DFT results

With r2SCAN+rVV10, we obtain for C6H6N4O8 in P-1, no. 2 a mean net atomic charge of C from Bader analysis of 0.90 e, a mean net atomic charge of H from Bader analysis of 0.15 e, a mean net atomic charge of O from Bader analysis of -0.78 e and a mean net atomic charge of N from Bader analysis of -0.02 e. With r²SCAN, we obtain for CoIr in R-3m, no. 166 a mean net atomic charge of Co from Bader analysis of 0.40 e and a mean net atomic charge of Ir from Bader analysis of -0.40 e. With r²SCAN, we obtain for B2NiRu5Sc2 in P4/mbm, no. 127 a mean net atomic charge of Sc from Bader analysis of 1.58 e, a mean net atomic charge of Ni from Bader analysis of -0.14 e, a mean net atomic charge of Ru from Bader analysis of -0.46 e and a mean net atomic charge of B from Bader analysis of -0.37 e. With r²SCAN, we obtain for La2Au3Ga6 in P-62m a mean net atomic charge of La from Bader analysis of 1.64 e, a mean net atomic charge of Au from Bader analysis of -1.35 e and a mean net atomic charge of Ga from Bader analysis of 0.13 e. With r2SCAN+rVV10, we obtain for SeS2 in C2 a mean net atomic charge of Se from Bader analysis of 0.24 e and a mean net atomic charge of S from Bader analysis of -0.12 e. With r²SCAN, we obtain for Ni3RhV in Cm, no. 8 a mean net atomic charge of V from Bader analysis of 1.19 e, a mean net atomic charge of Ni from Bader analysis of -0.18 e and a mean net atomic charge of Rh from Bader analysis of -0.64 e. Calculations on FeLi4O12SbW2 in P1, no. 1 with r2SCAN+U yield a mean net atomic charge of Li from Bader analysis of 0.90 e, a mean net atomic charge of Fe from Bader analysis of 1.98 e, a mean net atomic charge of W from Bader analysis of 3.24 e, a mean net atomic charge of Sb from Bader analysis of 3.14 e and a mean net atomic charge of O from Bader analysis of -1.27 e. Calculations on Cu3Pt4Ti2 in C2/m, no. 12 with r²SCAN yield a mean net atomic charge of Ti from Bader analysis of 1.62 e, a mean net atomic charge of Pt from Bader analysis of -0.87 e and a mean net atomic charge of Cu from Bader analysis of 0.08 e.